formula, symmetry, system, method, "δIS (Ru, rel. to Ru metal) [mm/s]", Ru quadrupole coupling constant [mm/s], principal EFG component Vzz at the Ru site [×10²¹ V/m²], EFG asymmetry parameter η at the Ru site
RuZr6Sb2, P-62m, Ru-99 Moessbauer spectrometry, DFT-r2SCAN, 0.31, 1.30, 16.8, 0.00
C38H30Cl2O2P2Ru, P-1, Ru-99 Moessbauer spectrometry, r2SCAN+rVV10, -0.28, 1.12, 14.4, 0.56